Formula  Symmetry  System  Theory  Result  lab value
trigonal CoPd₃Al₆  P3m1  -  DFT (r2SCAN)  field gradient Vzz (Co) -1.31 ×10²¹ V/m²; field gradient's asymmetry (Co) 0.00; quadrupole coupling size (Co) 13.3 MHz; highest NQR line (Co) 2.86 MHz  -
orthorhombic Rb₂ZnH₄  Pnma  p-type conduction  HSE06 with spin–orbit coupling  Seebeck coefficient at 600 K (doping 1e+18 per cm³) 740 μV/K; Seebeck coefficient at 600 K (doping 1e+19 per cm³) 541 μV/K; Seebeck coefficient at 600 K (doping 1e+20 per cm³) 343 μV/K; Seebeck coefficient at 600 K (doping 1e+21 per cm³) 149 μV/K  -
orthorhombic HfTi₂VO₈  C222  +1.6% biaxial strain in the (100) plane, other dimensions held  DFT-PBEsol  density of states within about 0.4 eV of the Fermi level 0.328 states/eV per atom; spin polarisation near the Fermi level 87.97 %; largest spin moment on one atom 0.894 μB; energy relative to the unstrained cell 6.769 meV/atom; mean in-plane stress, positive in tension 6.039 GPa  -
trigonal CaB₂F₈  P-3m1  +1.6% biaxial strain in the (0001) plane, other dimensions held  HSE06+BSE  binding energy of the lowest direct exciton 1.942 eV; energy of the lowest bright exciton 8.516 eV; refractive index at 589 nm with excitons 1.405  unstrained CaB2F8 (Pbca): refractive index 1.36 (single crystal, at 589 nm, middle principal value)
monoclinic ordered LiInTe₀.₅Se₁.₅  C2  -  r2SCAN+rVV10  hole mass (at 17° from a) 0.33 m_e; hole mass (along b) 1.1 m_e; hole mass (at 17° from the normal to the ab plane) 4.1 m_e  -
monoclinic C₅H₇AgO₂  P2₁/c  -  r2SCAN+rVV10  calculated layer band gap 2.80 eV; calculated layer least direct gap 2.86 eV  -
orthorhombic SiSe₂  Ibam  -  r2SCAN+rVV10  hole mass (harmonic mean over directions) 1.476 m_e  -
trigonal PtRh₂  P-3m1  on the lattice of PtPd2  DFT (r2SCAN)  phonon-limited resistivity at 300 K 10.4 μΩ cm  -
tetragonal Rb₃AuI₂  I4/mmm  -  DFT (r2SCAN)  lowest optical phonon at the zone centre (negative if imaginary) 18.45 cm⁻¹; mean electronic relative permittivity 2.910; long-wavelength refractive index (mean over directions) 1.706; birefringence (extraordinary less ordinary index) -0.007  -
orthorhombic Ag₃AuZn₃  Cmmm  -  DFT (r2SCAN)  reflectance (450 nm) 79 %; reflectance (550 nm) 77 %; reflectance (633 nm) 81 %; reflectance (650 nm) 83 %  -
rhombohedral Y₂MgCu₉  R-3m  -  DFT (r2SCAN)  nearest neighbours (Cu–Cu) 2.45 Å; nearest neighbours (Y–Cu) 2.87 Å; nearest neighbours (Mg–Cu) 2.91 Å  -
Sr2NiWO6  C2/m  -  r2SCAN+U  mean Bader charge (Sr) 1.64 e; mean Bader charge (Ni) 1.38 e; mean Bader charge (W) 3.16 e; mean Bader charge (O) -1.30 e  -